Simulation summary

r2SCAN+rVV10, with independent particles predicts that Dy6FeTe2 (P-62m) has a film's extinction coefficient k at 248 nm of 1.95 and a film's refractive index n at 248 nm of 1.92.
r2SCAN, with independent particles predicts that Sr$_{2}$FeO$_{4}$ (No. 139) has a film's extinction coefficient k at 248 nm of 0.34 and a film's refractive index n at 248 nm of 1.69.